crystal & symmetry & method & result \\
\hline
Hf4ZnC3 & P63/mmc, No. 194 & r²SCAN & worst-axis resistivity scaling figure of merit ρ0 × λ 66.9 ×10⁻¹⁶ Ω m² \\
CaRh2Cu4 & I4/mmm & r²SCAN & worst-axis resistivity scaling figure of merit ρ0 × λ 13.0 ×10⁻¹⁶ Ω m²; spin polarisation of the current 11 % \\
BaCa2La & R3m, No. 160 & r²SCAN & worst-axis resistivity scaling figure of merit ρ0 × λ 300 ×10⁻¹⁶ Ω m²; spin polarisation of the current -35 % \\
Y2Rh5GeB2 & P4/mbm, No. 127 & r²SCAN & worst-axis resistivity scaling figure of merit ρ0 × λ 94.9 ×10⁻¹⁶ Ω m² \\